DFT results

Formula & Space group & Case & Functional & Result & experimental value \\
\hline
SrLaAsSe & R3m & - & r²SCAN+rVV10 & mass-specific isochoric heat capacity at 298 K 0.254 kJ/(kg K) & - \\
Pb3Zr2TiO9 & Cm & - & hybrid DFT (HSE06) & calculated E_gap 3.93 eV & - \\
Ba2LaO6Ta & R-3, No. 148 & ε_biax = -1% in the (0001) plane & hybrid DFT (HSE06) & calculated E_gap 4.93 eV & - \\
HfSiO4 & P4/nbm & - & DFT (r2SCAN) & frequency of the lowest Γ-point optical mode (negative values denote imaginary frequencies) 124.9 1/cm; average ε∞ 4.126; polarization-averaged long-wavelength refractive index 2.031; optical anisotropy Δn (ne − no) -0.067 & HfSiO4 (phase not stated): electronic permittivity = 3.8 \\
BaIrO6Ti & P312, No. 149 & - & DFT (r2SCAN) & F_vib(50 K) 64 meV per atom; F_vib(100 K) 61 meV per atom; F_vib(200 K) 49 meV per atom; F_vib(298 K) 30 meV per atom; F_vib(600 K) -65 meV per atom; F_vib(1000 K) -248 meV per atom & - \\
C2NbZr2 & C2/m, No. 12 & - & DFT (r2SCAN) & absorption cross section per particle volume (C_abs/V) for a small sphere immersed in water, 400 to 700 nm 15 μm²/μm³; absorption cross section per particle volume (C_abs/V) for a small sphere immersed in water, 700 to 1350 nm 7.1 μm²/μm³ & - \\
Ba4Hf3Se10 & I4/mmm, No. 139 & - & PET-MAD-S 1.6 (machine-learned potential) & bulk modulus B 56 GPa & - \\
Al3HfPt4 & R-3m, No. 166 & - & DFT (r2SCAN) & N(EF) with SOC 0.29 per eV per atom; SOC-corrected cohesive energy 5.71 eV atom⁻¹ & - \\
P3N3Cl3F3 & Cmc21 & - & r²SCAN+rVV10 & electron mass parallel to the a-axis 0.90 m₀; me* along b 1.1 m₀; me*[001] 1.1 m₀ & - \\
Sr6BiAl(BO3)6 & R-3 & - & DFT (r2SCAN) & energy above the hull (EAH) 0.0 meV per atom; cohesive energy Ec 6.21 eV atom⁻¹; crystal density 4.68 g/cm³; formation energy per atom including spin-orbit coupling -2.913 eV atom⁻¹ & - \\
AgAlRhTi & I-4m2, No. 119 & - & hybrid DFT (HSE06) & calculated E_gap 0.00 eV & - \\
F6GeZn & R-3, No. 148 & negative charge carriers (e⁻) & HSE06 with spin–orbit coupling & thermoelectric power (TEP) at 600 K with doping of 1e+18 per cubic centimetre -502 μV K⁻¹; thermoelectric power (TEP) at 600 K with doping of 1e+19 per cubic centimetre -306 μV K⁻¹; thermoelectric power (TEP) at 600 K with doping of 1e+20 per cubic centimetre -130 μV K⁻¹ & - \\
CaGdO2 & R-3m, No. 166 & Mössbauer hyperfine parameters of 155Gd & DFT (r2SCAN) & isomer shift δ at the Gd site referred to a source embedded in SmPd3 0.67 mm/s; Gd quadrupole coupling constant -1.52 mm/s; Vzz at the Gd nucleus -3.45 ×10²¹ V/m²; EFG asymmetry (Gd) 0.30 & - \\
AgSc2Zn2 & P4/mbm, No. 127 & - & DFT (r2SCAN) & real permittivity ε′ at 633 nm -5.0; imaginary part of the dielectric function at 633 nm 11 & - \\
Mn3Mo4 & P6/mmm, No. 191 & - & DFT (r2SCAN) & CIELAB lightness 82; a* value 1; b* value 3; chroma C* 3 & - \\
BaO6PuTi2 & P4/mmm, No. 123 & - & r²SCAN+U & local magnetic moment on Pu 4.80 μB; local magnetic moment on Ti 0.32 μB & - \\